r2SCAN meta-GGA run on G-phase Ni16Nb6Si7 finished: energy above the convex hull = 0.0 meV atom⁻¹, cohesive energy = 5.64 eV/atom, electronic density of states at the Fermi level N(E_F) = 0.63 per eV per atom, Sommerfeld constant without mass enhancement = 43.2 mJ/(mol K²), ρ = 8.07 g/cc
r2SCAN meta-GGA run on Al2Pd6Ti (No. 12) finished: energy above the convex hull = 76 meV atom⁻¹, cohesive energy = 4.75 eV/atom, electronic density of states at the Fermi level N(E_F) = 0.44 per eV per atom, Sommerfeld constant without mass enhancement = 9.36 mJ/(mol K²), ρ = 9.25 g/cc
r2SCAN meta-GGA run on Zn2Rh4TiSi (No. 123) finished: energy above the convex hull = 0.0 meV atom⁻¹, cohesive energy = 5.06 eV/atom, electronic density of states at the Fermi level N(E_F) = 0.23 per eV per atom, Sommerfeld constant without mass enhancement = 4.40 mJ/(mol K²), ρ = 9.66 g/cc
PBEsol+DMFT run on GdRuGe2 (P21/m) finished: γ = 3.644 mJ/(mol K²)
r2SCAN meta-GGA run on ZnPd4La2As3 (No. 115) finished: energy above the convex hull = 65 meV atom⁻¹, cohesive energy = 4.41 eV/atom, electronic density of states at the Fermi level N(E_F) = 0.46 per eV per atom, Sommerfeld constant without mass enhancement = 10.8 mJ/(mol K²), ρ = 8.51 g/cc
r²SCAN+rVV10 run on Y6SbSe5 (C2/m) finished: energy above the convex hull = 5 meV atom⁻¹, cohesive energy = 5.47 eV/atom, electronic density of states at the Fermi level N(E_F) = 0.43 per eV per atom, Sommerfeld constant without mass enhancement = 12.2 mJ/(mol K²), ρ = 5.90 g/cc, formation energy per atom including spin-orbit coupling = -1.934 eV/atom
r2SCAN meta-GGA run on SnTaSe2 (P63/mmc) finished: energy above the convex hull = 28 meV atom⁻¹, cohesive energy = 4.75 eV/atom, electronic density of states at the Fermi level N(E_F) = 0.30 per eV per atom, Sommerfeld constant without mass enhancement = 2.80 mJ/(mol K²), ρ = 8.04 g/cc, formation energy per atom including spin-orbit coupling = -0.678 eV/atom
PBEsol+DMFT run on Rh3In (P63/mmc) finished: γ = 6.548 mJ/(mol K²)
r2SCAN meta-GGA run on TiN (R3m) finished: energy above the convex hull = 105 meV atom⁻¹, cohesive energy = 6.57 eV/atom, electronic density of states at the Fermi level N(E_F) = 0.17 per eV per atom, Sommerfeld constant without mass enhancement = 0.82 mJ/(mol K²), ρ = 5.35 g/cc [measured: TiN (B1, Fm-3m): Sommerfeld coefficient = 3.3 mJ/(mol K²) (low-temperature specific heat); TiN (Fm-3m): density = 5.39 g/cm³; TiN (rock-salt, Fm-3m): cohesive energy = 6.7 eV per atom]
r2SCAN meta-GGA run on AuPd6Hf2 (No. 12) finished: energy above the convex hull = 94 meV atom⁻¹, cohesive energy = 5.22 eV/atom, electronic density of states at the Fermi level N(E_F) = 0.61 per eV per atom, Sommerfeld constant without mass enhancement = 13.05 mJ/(mol K²), ρ = 13.66 g/cc, formation energy per atom including spin-orbit coupling = -0.698 eV/atom
r²SCAN+rVV10 run on SrCaMgAs2 (Cmc21) finished: vib. entropy (50 K) = 18.5 J/(mol K), vib. entropy (100 K) = 59.5 J/(mol K), vib. entropy (200 K) = 127.0 J/(mol K), vib. entropy (298 K) = 172.5 J/(mol K), vib. entropy (600 K) = 257.0 J/(mol K), vib. entropy (1000 K) = 320.0 J/(mol K)
r2SCAN meta-GGA run on Tm2Sn2O7 (Fd-3m) finished: constant-volume heat capacity at 50 K = 38 J/(mol K), constant-volume heat capacity at 100 K = 94 J/(mol K), constant-volume heat capacity at 200 K = 170 J/(mol K), constant-volume heat capacity at 298 K = 212 J/(mol K), constant-volume heat capacity at 600 K = 255 J/(mol K), constant-volume heat capacity at 1000 K = 267 J/(mol K)
harmonic phonons in HSE06 (with PBEsol+U's Born charges) run on Ba4SrFeW2O12 (C2/m), element: Sr finished: upper-to-lower edge frequency ratio of the lowest phonon band gap (HSE06, 1 if no gap) = 1.05, zero-point vibrational energy calculated with HSE06 = 53.9 meV atom⁻¹, vibrational entropy at 298 K (HSE06) = 526 J/(mol K), HSE06 harmonic constant-volume heat capacity C_V at 298 K = 410 J/(mol K), average vibrational frequency of Sr (HSE06) = 172 cm-1, HSE06-calculated mean force constant of the strontium sublattice = 172 N/m
PBEsol+DMFT run on Ni4PdCo3 (No. 8) finished: γ = 175.12 mJ/(mol K²)
PET-OMat, harmonic, on a structure that the potential relaxed and DFT didn't run on W2TiCoS6 (No. 59) finished: upper-to-lower edge frequency ratio of the lowest phonon band gap (machine-learning potential, 1 if no gap) = 1, ZPE (MLIP) = 48.1 meV atom⁻¹, harmonic lattice entropy at 298 K from ML force field phonons = 239 J/(mol K)
r2SCAN meta-GGA run on Cu4Pt5Mn (No. 51) finished: energy above the convex hull = 51 meV atom⁻¹, cohesive energy = 4.98 eV/atom, electronic density of states at the Fermi level N(E_F) = 0.50 per eV per atom, Sommerfeld constant without mass enhancement = 11.8 mJ/(mol K²), ρ = 15.57 g/cc, formation energy per atom including spin-orbit coupling = -0.239 eV/atom